amorphous Sn48In32W20 oxide / r²SCAN+rVV10 (remark: a learned potential made the glass) / density: 6.711 g/cm³ / Young's modulus: 105.522 GPa / mean coordination of the cations: 5.705 / mean bond length: 2.056 Å / formation energy: -1.879 eV/atom
TiGe6NbMoF24 (P1) / r²SCAN+U+rVV10 / density: 3.93 g/cm³ / energy above competing phases: 18 meV/atom
SnGeSi₆ (P1) / DFT-PBEsol / density: 3.406 g/cm³ / mean distance to the nearest neighbour: 2.386 Å / lattice constant a: 6.847 Å / lattice constant b: 6.850 Å / lattice constant c: 12.53 Å
MnFeSi (P-3m1) / DFT (r2SCAN) / density: 6.47 g/cm³ / energy above competing phases: 83 meV/atom / cohesive energy: 4.46 eV/atom / states at Fermi level: 0.48 per eV per atom